Calculated properties

We ran DFT (PBE) on BN (F-43m) and found that its ωTO(Γ) is 1027 cm^-1. Experimentally, it has a zone-centre TO phonon of 1054.7 cm⁻¹ (cubic, zero-pressure intercept of linear pressure fit, Raman spectroscopy).

When rock-salt LiBr is calculated with PET-OMAD, harmonic, on a structure that the potential relaxed and DFT didn't, the ωTO(Γ) is 177 cm^-1. Experimentally, it has a zone-centre TO phonon of 170.9 cm⁻¹ (300 K).

We ran HSE06+D3 on delafossite CuGaO2 (remark: the highest polar mode's) and found that its ωTO(Γ) is 648 cm^-1.

We ran B3LYP on tetragonal BiOBr (remark: it relaxed far from the starting structure; the highest polar mode's) and found that its ωTO(Γ) is 503 cm^-1.

When villiaumite (NaF) is calculated with revPBE+D3, the ωTO(Γ) is 247 cm^-1. As measured, it has a zone-centre TO phonon of 239 cm⁻¹ (table mostly at 300 K).

When zinc-blende CuCl is calculated with rev-vdW-DF2, the ωTO(Γ) is 148 cm^-1. Measurements on it find a zone-centre TO phonon of 181 cm⁻¹ (single crystal).